Computed values

When K2FeGeSi2O9 (P-1, triclinic) is calculated with r²SCAN+U (remark: the magnetic order is undecided), the total spin moment per formula unit is 4.00 μB. When SrLaNi4As2P2 (P4/mmm) is calculated with r2SCAN, the total spin moment per formula unit is 0.00 μB. We ran r²SCAN+U on OsVO4 (I41md, tetragonal) and found that its total spin moment per formula unit is 0.00 μB. We ran r²SCAN+rVV10 on Bi4Te5Se (R-3m, rhombohedral) and found that its total spin moment per formula unit is 0.00 μB. When La2RuZn2Si3 (Amm2, orthorhombic) is calculated with r²SCAN+rVV10, the total spin moment per formula unit is 0.00 μB. We ran r²SCANh on HfGe11N16 (Pm, monoclinic) and found that its total spin moment per formula unit is 0.00 μB. When BaCu2Te2 (Pnma, orthorhombic) is calculated with r²SCAN+rVV10, the total spin moment per formula unit is 0.00 μB. When Cs3TlF6 (R-3) is calculated with r2SCAN, the total spin moment per formula unit is 0.00 μB.